Calculated properties

formula & symmetry & theory & result \\
\hline
monoclinic Cl6 Cr1 Cu1 Na1 & C2 & r2SCAN+U & absolute value of the nuclear quadrupole coupling constant of copper 103 MHz; highest ν_NQR(Cu) 51.7 MHz; V_zz(Cr) 2.06 ×10²¹ V/m²; quadrupole asymmetry parameter for chromium 0.03; absolute value of the nuclear quadrupole coupling constant of chromium 7.47 MHz; highest ν_NQR(Cr) 3.74 MHz \\
monoclinic Hf1 Nb1 O6 Sr2 & C2/m & r²SCAN & absolute value of the nuclear quadrupole coupling constant of hafnium 240 MHz; highest ν_NQR(Hf) 50.7 MHz; V_zz(Nb) 0.86 ×10²¹ V/m²; quadrupole asymmetry parameter for niobium 0.09; absolute value of the nuclear quadrupole coupling constant of niobium 6.65 MHz; highest ν_NQR(Nb) 1.11 MHz \\